Crystal	Space group	Functional	Result
Pt2AuAg	#10	EAM (force field)	volume of the conventional unit cell (4 atoms) 62.27 Å³; volume per atom 15.57 Å³
MoCoSi	#11	r2SCAN	volume of the conventional unit cell (18 atoms) 224.5 Å³
NaNi4Sb2	#166	r2SCAN	unit cell volume (hexagonal axes) 366.7 Å³; number of atoms in the cell 21; volume per atom 17.46 Å³
La4InC	#63	r2SCAN	unit-cell volume 737.8 Å³; number of formula units Z 4
TiPd	P4/mmm	MACE-MPA-0 (machine-learned potential)	unit cell volume 31.31 Å³; number of formula units Z 1
SnSbF5	#1	rev-vdW-DF2	cell volume V 225.9 Å³; number of formula units Z 2
Ga2SnGeO7	#8	SG4	unit cell volume 267.1 Å³; number of atoms in the cell 22; volume per atom 12.14 Å³
ZrTa3C4	#166	r2SCAN	volume of the conventional unit cell (hexagonal axes, 24 atoms) 276.8 Å³
TaWCo3Cu	#160	r2SCAN	cell volume V (hexagonal axes, 18 atoms) 230.2 Å³; volume per atom 12.79 Å³
Au3Cu2Zn3	#189	PET-OMat-S (machine-learned potential)	volume of the unit cell (8 atoms) 127.0 Å³
CaLaCuTe3	P21/m	HSE06	cell volume V 383.9 Å³; number of formula units Z 2
CsCl-type PdAl	-	r2SCAN	volume of the unit cell 28.43 Å³; number of atoms in the cell 2; volume per atom 14.21 Å³
NaIrS2	#164	HSE06	unit cell volume 71.62 Å³; number of formula units Z 1
CaMg2CdSe4	#69	r2SCAN	volume of the conventional unit cell 729.1 Å³; number of formula units Z 4
WBi	#164	r²SCAN+rVV10	unit cell volume 2032 Å³; number of formula units Z 40
Li2TiTeO6	R3	r²SCAN+rVV10	conventional cell volume (hexagonal axes) 292.8 Å³; number of atoms in the cell 30